Compound & Space group & Theory & Remark & Result \\
\hline
GdCl2 & P63/mmc & r2SCAN+rVV10 & - & unit cell volume (6 atoms) 155.5 Å³ \\
CaCl2-type CaBr2 & Pnnm & DFT (LDA) & - & unit cell volume (6 atoms) 181.5 Å³ \\
TaVCu6Zn4 & I4/mmm & DFT (r2SCAN) & - & unit cell volume (24 atoms) 307.9 Å³ \\
Ag3PSe4 & Pmn21 & DFT (PBEsol) & - & unit cell volume 372.5 Å³; number of formula units Z 2 \\
KFeF4 & Pnma & r2SCAN+U+rVV10 & - & unit cell volume 706.1 Å³; number of formula units Z 8 \\
LaAgCdP2 & P3m1 & SCAN & - & unit cell volume (5 atoms) 111.8 Å³ \\
Zr3Pd4Sb2As2 & I-42m & DFT (PBEsol) & - & unit cell volume 464.7 Å³; number of formula units Z 2; volume per atom 21.12 Å³ \\
FeAl & Imma & MS-PBEl & doubtful: it relaxed to a cell whose proportions differ from the given one's by over 8% & unit cell volume 102.6 Å³; number of formula units Z 4; volume per atom 12.83 Å³ \\
Sn2Si3 & Imm2 & PET-OMAD-S (machine-learned potential) & - & unit cell volume 505.6 Å³; number of formula units Z 4 \\
Hf3Pd5 & P4/mmm & DFT (r2SCAN) & - & unit cell volume (8 atoms) 137.4 Å³ \\
NaClO3 & P213 & PET-OMATPES (a learned potential that was trained on r2SCAN), at its own relaxed structure and not DFT's & - & unit cell volume (Z = 4) 274.6 Å³ \\
CoRh4Zn2Ge & P4/mmm & DFT (r2SCAN) & - & unit cell volume 105.8 Å³; number of atoms in the cell 8 \\